Computed values

| compound | symmetry | system | theory | electronic specific heat coefficient C_el/T [mJ/(mol K²)] |
|---|---|---|---|---|
| NiGe2P3 | Cm | - | PBEsol+DMFT | 5.094 |
| monoclinic Re3FeB4 | Pm | - | PBEsol+DMFT | 25.824 |
| rhombohedral Co4Ag3 | R-3m | in the Co4Cu3 lattice | PBEsol+DMFT | 49.560 |
| orthorhombic HfZr2Ni4Ge4 | Immm | uniaxially strained by +0.5% along [100] | PBEsol+DMFT | 11.37 |